Calculated properties

Formula  Space group  Functional  Result
Mn2TlRb2Cl7  #139  r2SCAN+U+rVV10  electron mass (in the ab plane) 2.5 m_e; electron mass (along c) 9.2 m_e
Ag2MnGeTe4  Pmn21  r2SCAN+rVV10  electron mass (along a) 0.41 m_e; electron mass (along c) 0.50 m_e; electron mass (along b) 1.3 m_e
SnLi2Na4O5  #107  r2SCAN  electron mass (in the ab plane) 0.44 m_e; electron mass (along c) 0.47 m_e
C12H14N4O6Zn  #2  r2SCAN+rVV10  electron mass (at 20° from a) 1.0 m_e; electron mass (at 8° from [111]) 2.8 m_e; electron mass (at 25° from b) 4.9 m_e
Cs3PaS8  I-42m  r2SCAN+rVV10  electron mass (in the ab plane) 11 m_e; electron mass (along c) 20 m_e
SrCdP2O7  P21/c  r2SCAN  electron mass (at 4° from the normal to the ab plane) 0.62 m_e; electron mass (across that direction) 0.57 m_e
AuSbO4  #65  r2SCAN+rVV10  electron mass (along c) 0.80 m_e; electron mass (along a) 1.0 m_e
AcTlI4  #12  r2SCAN+rVV10  electron mass (along b) 0.41 m_e; electron mass (along a) 0.84 m_e; electron mass (normal to the ab plane) 28 m_e
AlB12H12  #2  r2SCAN+rVV10  electron mass (at 14° from [101]) 3.2 m_e; electron mass (at 20° from [10−1]) 11 m_e; electron mass (at 14° from the normal to the ac plane) 27 m_e
CaGaO4B  #37  r2SCAN  electron mass (along c) 0.47 m_e; electron mass (along b) 0.55 m_e; electron mass (along a) 0.56 m_e
NbFe2MgO6  #1  r2SCAN+U  electron mass (at 21° from a) 5.8 m_e; electron mass (at 11° from b) 6.8 m_e; electron mass (at 8° from the normal to the ab plane) 18 m_e
FrBe2F5  C2  r2SCAN  electron mass (along b) 0.49 m_e; electron mass (at 14° from [101]) 0.51 m_e; electron mass (at 22° from c) 0.52 m_e
USr2K3O6  #12  r2SCAN+U  electron mass (at 9° from the normal to the ab plane) 3.7 m_e; electron mass (at 9° from a) 4.6 m_e; electron mass (along b) 5.4 m_e
Al2Na2SiS6  #9  r2SCAN  electron mass (at 9° from the normal to the ab plane) 0.50 m_e; electron mass (along b) 0.62 m_e; electron mass (at 9° from a) 0.70 m_e
RuZn2Cl8  #2  r2SCAN+rVV10  electron mass (at 4° from the normal to the bc plane) 5.5 m_e; electron mass (at 4° from [01−1]) 10 m_e
NpAc3K4S8  #166  r2SCAN+rVV10  electron mass (in the ab plane) 0.54 m_e; electron mass (along c) 0.80 m_e
Ca3AsP  #14  r2SCAN+rVV10  electron mass (at 13° from the normal to the bc plane) 0.54 m_e; electron mass (at 13° from c) 0.57 m_e; electron mass (along b) 1.6 m_e
LaK3Si2O7  #194  r2SCAN  electron mass (in the ab plane) 0.63 m_e; electron mass (along c) 0.58 m_e
DyKSe2  #166  r2SCAN+rVV10  electron mass (in the ab plane) 0.45 m_e; electron mass (along c) 0.71 m_e
BiTl5Se4  #12  r2SCAN+rVV10  electron mass (at 10° from the normal to the bc plane) 0.18 m_e; electron mass (along b) 0.24 m_e; electron mass (at 10° from c) 0.41 m_e
BaRb2O2  #14  r2SCAN+rVV10  electron mass (at 8° from [10−1]) 0.43 m_e; electron mass (at 27° from the normal to the ab plane) 0.45 m_e; electron mass (along b) 0.46 m_e
RbAuP  Cmce  r2SCAN+rVV10  electron mass (along a) 0.31 m_e; electron mass (along c) 0.88 m_e; electron mass (along b) 1.0 m_e
C6H14N8O4  #14  r2SCAN+rVV10  electron mass (along a) 1.3 m_e
GaInF4  #15  r2SCAN+rVV10  electron mass (along [101]) 0.52 m_e; electron mass (along b) 0.57 m_e; electron mass (at 10° from [10−1]) 0.71 m_e